r2SCAN+rVV10 gives tetragonal CsAuCl3 perovskite (space group I4/mmm) a unit cell volume of 582.0 Å³ and a number of atoms in the cell of 20.